Ti2TaVGe2Si6 (C2)
functional: PET-OMat-S (machine-learned potential)
unit cell volume (24 atoms): 346.2 Å³
volume per atom: 14.43 Å³

GaZn2Ti3 (Cmmm)
functional: PBEsol
unit cell volume: 178.9 Å³
number of atoms in the cell: 12

NiLaO3 (Imma)
functional: PBEsol
conventional cell volume: 218.5 Å³
number of atoms in the cell: 20

HfRaF6 (R-3m)
functional: r²SCAN+rVV10
cell volume (hexagonal axes): 381.6 Å³
number of formula units Z: 3
volume per atom: 15.90 Å³

SrHfO3 (Pnma)
functional: r²SCAN
unit cell volume: 273.0 Å³
number of atoms in the cell: 20

Ca2MnCo2Ge5 (Ibam)
functional: r²SCAN
unit cell volume: 680.4 Å³
number of atoms in the cell: 40

Cu5Ir (R32)
functional: HSE06
conventional cell volume (hexagonal axes): 223.5 Å³
number of formula units Z: 3

AlCuLa (P-6m2)
functional: SevenNet-0 (machine-learned potential)
unit cell volume: 67.45 Å³
number of atoms in the cell: 3
volume per atom: 22.48 Å³

TaMo5 (P-3m1)
functional: OFR2
conventional cell volume (Z = 1): 94.71 Å³
volume per atom: 15.78 Å³

Y2VPO8 (I-4m2)
functional: LDA+U
volume of the conventional unit cell (Z = 2): 291.1 Å³

GaAgS2 (I4/mcm)
functional: PET-OMat-S (machine-learned potential)
cell volume V: 329.9 Å³
number of formula units Z: 4

MoTa12O33 (C2)
functional: HSE06
volume of the conventional unit cell: 1268 Å³
number of formula units Z: 2

Al5Sb4P (P21)
functional: r²SCAN+rVV10
cell volume V: 543.0 Å³
number of atoms in the cell: 20

beta-Pd2As
functional: r²SCAN
cell volume (Z = 3): 140.8 Å³

BiAgRb2Cl6 (I4/m)
functional: r²SCAN+D3(BJ)-ATM
unit cell volume: 593.4 Å³
number of formula units Z: 2

Be2Cu3Li (P4/mmm)
functional: r²SCAN
unit cell volume: 63.60 Å³
number of atoms in the cell: 6

Ir5Mo (Cmmm)
functional: r²SCAN
volume of the conventional unit cell: 172.5 Å³
number of formula units Z: 2
volume per atom: 14.37 Å³

OsMn (P4/mmm)
functional: PBEsol
volume of the unit cell: 25.18 Å³
number of formula units Z: 1

Zr2BiLiS6 (Pmm2)
functional: MACE-MPA-0+D3(BJ) (machine-learned potential)
cell volume V: 255.1 Å³
number of formula units Z: 1

ThP (Pm-3m)
functional: PBEsol+SOC
volume of the unit cell (Z = 1): 43.11 Å³
volume per atom: 21.56 Å³

GaTeH (P-1)
functional: r²SCAN+rVV10
volume of the unit cell (Z = 2): 152.5 Å³

PdBa2O2F2 (I4/mmm)
functional: r²SCAN
unit cell volume (14 atoms): 242.5 Å³

Cu4PtO5 (P2/m)
functional: r²SCAN
unit cell volume (Z = 2): 224.0 Å³
volume per atom: 11.20 Å³

Ge2SnCl7F (Cm)
functional: rev-vdW-DF2
unit cell volume (Z = 2): 565.5 Å³

MgBaB8 (Pmn21)
functional: MACE-MPA-0 (machine-learned potential)
unit cell volume (Z = 2): 215.8 Å³

NiO2 (Fm-3m)
functional: LDA
cell volume V: 97.34 Å³
number of formula units Z: 4
volume per atom: 8.112 Å³

Al3Ti5N8 (C2/m)
functional: PET-OMat-S (machine-learned potential)
unit cell volume: 295.7 Å³
number of atoms in the cell: 32
volume per atom: 9.240 Å³

Pd2CoTi2Si4 (P-3m1)
functional: PET-OMAD-S (machine-learned potential)
cell volume V (Z = 1): 137.5 Å³

Cd2MgSe3 (P-3m1)
functional: r²SCAN
unit-cell volume (6 atoms): 133.5 Å³
volume per atom: 22.25 Å³

Pd (Fm-3m)
functional: PBE
unit-cell volume: 61.34 Å³
number of atoms in the cell: 4
volume per atom: 15.34 Å³

TlBa2KI6 (R3)
functional: PBEsol
volume of the conventional unit cell (hexagonal axes, Z = 3): 1494 Å³

HgMgS2 (C2/m)
functional: r²SCAN
unit-cell volume: 177.3 Å³
number of formula units Z: 2